Simulation summary

compound	space group	functional	Ba-5d N(E$_{F}$) per eV per Ba atom	Pd-4d N(E$_{F}$) per eV per Pd atom	As-4s N(E$_{F}$) per eV per As atom	As-4p N(E$_{F}$) per eV per As atom	P-3p N(E$_{F}$) per eV per P atom
AsBaPPd$_{2}$	I4/mmm, tetragonal	r2SCAN	0.22	0.24	0.017	0.36	0.38